Calculated properties

At the DFT-r2SCAN level, Ba₂Cu₂Cd₂S₅ [C2/m, No. 12] shows a volume of the conventional unit cell of 509.3 Å³ and a number of atoms in the cell of 22.
According to optB88-vdW, AuCuInGaSe₄ [I4̄, No. 82] has a volume of the conventional unit cell (Z = 2) of 411.9 Å³ and a volume per atom of 25.75 Å³.
At the r2SCAN+rVV10 level, AgCdF₃ [R3c, No. 161] shows a volume of the conventional unit cell (hexagonal axes, 30 atoms) of 435.6 Å³.
According to MACE-MPA-0 (machine-learned potential), MgO [F4̄3m, No. 216] has a volume of the conventional unit cell (8 atoms) of 97.56 Å³.